Simulation summary

MACE-MPA-0 (machine-learned potential) gives B8C4SeS3 in C2 a conventional cell volume of 304.0 Å³ and a number of atoms in the cell of 32.

r2SCAN+rVV10 gives As4Te4 in P2_1/c a conventional cell volume of 969.0 Å³, a number of atoms in the cell of 32 and a volume per atom of 30.28 Å³.

RPBE gives wurtzite GaSb in P63mc a conventional cell volume of 124.1 Å³, a number of atoms in the cell of 4 and a volume per atom of 31.03 Å³.

AM05 predicts that Be4FeGe in F-43m has a conventional cell volume of 208.6 Å³ and a number of atoms in the cell of 24.